With r²SCAN, we obtain for the (130) face of Mg₂ZnN₂ (Ibam) a surface formation energy of 1.28 J/m^2.
With MS-PBEl, we obtain for the (001) face of Zr₂Nb₂C₃ (C2/m) (film thickness 5.3 Å) (remark: doubtful: it includes the strain energy of another functional's geometry) a surface formation energy of 2.28 J/m^2.
Calculations on the (023) face of AgTi₂O₅ (Cmcm) with r²SCAN yield a surface formation energy of 0.69 J/m^2.
Calculations on the (112) face of Sr₂Fe₃O₈ (P1̄) with r²SCAN yield a surface formation energy of 0.56 J/m^2.
With r2SCAN+rVV10, we obtain for the (001) face of AgZnGaTe₃ (P4̄) a surface formation energy of 0.43 J/m^2.
With r²SCAN, we obtain for the (110) face of zirconium disilicide (P4₂/nmc) a surface formation energy of 1.70 J/m^2.
Calculations on the (100) face of Pb₆S₅Te (C2/m) (film thickness 10.4 Å) with r²SCAN yield a surface formation energy of 0.39 J/m^2.
With r2SCAN+rVV10, we obtain for the (114) face of Nd₂Bi (I4/mmm) a surface formation energy of 1.03 J/m^2.
Calculations on the (11-2) surface of Sb2TeS2 (P2/c) with r2SCAN+rVV10 (remark: perhaps lowered by a distortion) yield a surface formation energy of 0.37 J/m^2.
With r²SCAN, we obtain for the (100) face of Bi₈MnAl₇(BO₃)₁₆ (C2) (remark: perhaps lowered by a distortion) a surface formation energy of 0.88 J/m^2.
With r²SCAN, we obtain for the (100) surface of Li5NbO5 (C2/m) a surface formation energy of 0.76 J/m^2.
With r²SCAN, we obtain for the (110) face of ScInN₂ (Pmc2₁) a surface formation energy of 1.53 J/m^2.
With r2SCAN+rVV10, we obtain for the (112̄0) face of CaCuAs (P6̄m2) (film thickness 10.2 Å) (remark: doubtful: it includes the strain energy of another functional's geometry) a surface formation energy of 1.25 J/m^2.
Calculations on the (001) surface of ScB2C2 (Pbam) (ending in half a plane of Sc over B2C2) with r²SCAN yield a surface formation energy of 2.04 J/m^2.
Calculations on the (010) face of Cu₂ZnGaAlSe₅ (P1) with r²SCAN yield a surface formation energy of 0.48 J/m^2.
With r²SCAN, we obtain for the (110) face of Mn₂VGe (Fm3̄m) a surface formation energy of 1.49 J/m^2.
Calculations on the (210) surface of ScCo4Cd (F-43m) with r²SCAN yield a surface formation energy of 2.03 J/m^2.
Calculations on the (110) surface of TaGe (Pnma) with r²SCAN yield a surface formation energy of 0.96 J/m^2.
With r2SCAN+U+rVV10, we obtain for the (100) face of cupric nitrate (P4₁2₁2) (remark: perhaps lowered by a distortion) a surface formation energy of 0.08 J/m^2.
With r2SCAN+SOC, we obtain for the (110) face of L10 CoNi (film thickness 5.1 Å) (remark: doubtful: it includes the strain energy of another functional's geometry) a surface formation energy of 2.48 J/m^2.
With r2SCAN+rVV10, we obtain for the (011) surface of CsTmCdTe3 (Cmcm) (ending in Cd over Te) a surface formation energy of 0.42 J/m^2.
With GGA-PBEsol, we obtain for the (001) face of Ir₂Co (C2/m) (film thickness 12.0 Å) a surface formation energy of 3.16 J/m^2.
Calculations on the (101̄4) face of Y₂Ni₁₅Cu₂ (R3̄m) with r²SCAN yield a surface formation energy of 2.21 J/m^2.
With GGA-PBEsol, we obtain for the (213̄0) face of LaVGe₃ (P6₃/mmc) a surface formation energy of 1.29 J/m^2.
Calculations on the (0001) face of Zr₅Bi (P6̄2m) with r²SCAN yield a surface formation energy of 1.36 J/m^2.
Calculations on the (20-3) surface of La2AuP2O (C2/m) with r²SCAN yield a surface formation energy of 0.70 J/m^2.
Calculations on the (010) surface of Ba3GaS4Br (Pnma) (ending in Ba over S) with r2SCAN+rVV10 yield a surface formation energy of 0.54 J/m^2.
With r2SCAN+SOC, we obtain for the (101̄0) face of Zr₃RhGa₅ (P6̄2m) (film thickness 22.9 Å) (remark: doubtful: it includes the strain energy of another functional's geometry) a surface formation energy of 1.53 J/m^2.
With r2SCAN+rVV10, we obtain for the (100) surface of TlBi2Cl7 (P-1) (ending in Cl over Tl and Cl) a surface formation energy of 0.23 J/m^2.
Calculations on the (110) surface of Cu3Mn4ThO12 (Im-3) with r²SCAN yield a surface formation energy of 1.35 J/m^2.
Calculations on the (131) face of Sr₃Ga₄O₉ (Cmm2) with r²SCAN (remark: may be polar) yield a surface formation energy of 1.14 J/m^2.
Calculations on the (100) surface of ThPd2Ge2 (I4/mmm) (8.5 Å film) with GGA-PBEsol yield a surface formation energy of 1.62 J/m^2.